First-principles data

formula  symmetry  theory  average of the 4 shortest interatomic distances from the Zn site [Å]
Zn2Y2Cu2As3P  Cm  DFT (r2SCAN)  2.476